Computed values

r2SCAN, harmonic, at constant volume gives ScTiRu2 (Fm-3m) a lattice specific heat at 298 K in the harmonic approximation (r2SCAN) of 92.0 J/(mol K).

r2SCAN+rVV10, harmonic, at constant volume gives NaAlTe2 (I4/mcm) (element: Na) a lattice specific heat at 298 K in the harmonic approximation (r2SCAN) of 94.4 J/(mol K).